DFT results

| crystal | symmetry | functional | unscreened plasma energy of free electrons [eV] | lowest plasmon [eV] | plasmonic quality −ε1/ε2 at 633 nm | sunlight absorbed by an opaque piece [%] | daylight through a 10 nm film [%] | mean interband ε2 from 800 to 2500 nm |
|---|---|---|---|---|---|---|---|---|
| Y6Ni13Al4 | Im-3m | r2SCAN | 2.72 | 13.84 | 0.34 | 39 | 24 | 45 |